1. MgGaGeN3 (space group Cc): HSE06 cell volume 278.4 Å³, number of formula units Z 4
2. Ca3IrN3 (space group P63/m): r2SCAN conventional cell volume 228.3 Å³, number of atoms in the cell 14, volume per atom 16.31 Å³
3. VSiC2 (space group R3m): PET-MAD-S 1.6 (machine-learned potential) cell volume V (hexagonal axes, 12 atoms) 130.6 Å³, volume per atom 10.88 Å³
4. Cs4B5C25 (space group Amm2): r2SCAN volume of the unit cell 1016 Å³, number of formula units Z 2
5. chalcopyrite LiInS2 (space group I-42d): HSE06 unit cell volume 365.0 Å³, number of atoms in the cell 16, volume per atom 22.81 Å³
6. Au3Zn (space group Pm-3m): SCAN unit cell volume (4 atoms) 64.96 Å³
7. In2SeS (space group R3m): r2SCAN+rVV10 conventional cell volume (hexagonal axes, 12 atoms) 334.7 Å³
8. corundum-type Ti2O3: PBEsol cell volume (hexagonal axes, 30 atoms) 305.1 Å³
9. GaAl3PAs3 (space group Pm): GFN1-xTB (tight binding) volume of the unit cell (8 atoms) 175.7 Å³
10. CaZn2Sb2 (space group P-3m1): LDA unit cell volume (5 atoms) 120.1 Å³, volume per atom 24.01 Å³
11. MnNi2Al3 (space group P4/mmm): PBEsol unit-cell volume 72.05 Å³, number of formula units Z 1
12. half-Heusler MnPtSn (space group F-43m): PBE0 cell volume V 244.7 Å³, number of atoms in the cell 12
13. ZrVP (space group Pnma): PBEsol unit cell volume 179.1 Å³, number of formula units Z 4
14. YBaCuFeO5 (space group P4mm): LDA cell volume (9 atoms) 107.3 Å³, volume per atom 11.92 Å³
15. InAl2NP2 (space group I-4m2): PBE+D3 volume of the unit cell 214.1 Å³, number of formula units Z 2, volume per atom 17.84 Å³
16. Y3Ge7 (space group Cmmm): r2SCAN unit cell volume 413.8 Å³, number of formula units Z 2, volume per atom 20.69 Å³
17. Ge: LDA unit-cell volume 174.7 Å³, number of atoms in the cell 8
18. Sr5CaAs4P2 (space group Amm2): r2SCAN+rVV10 cell volume (24 atoms) 694.6 Å³
19. Si3Ge2Sn (space group Imm2): PBEsol volume of the conventional unit cell (12 atoms) 276.1 Å³, volume per atom 23.01 Å³
20. Mn2Au3 (space group I4/mmm): r2SCAN cell volume V (Z = 2) 167.0 Å³
21. Zr5Si3B (space group P63/mcm): r2SCAN unit cell volume 315.7 Å³, number of formula units Z 2, volume per atom 17.54 Å³
22. WNi3In2 (space group P4/mmm): HSEsol cell volume V 83.35 Å³, number of formula units Z 1, volume per atom 13.89 Å³
23. PbSnS3 (space group R3m): LDA volume of the conventional unit cell (hexagonal axes) 338.1 Å³, number of atoms in the cell 15
24. MnCo2ZnF8 (space group Pm): SevenNet-0 (machine-learned potential) unit cell volume 151.2 Å³, number of atoms in the cell 12, volume per atom 12.60 Å³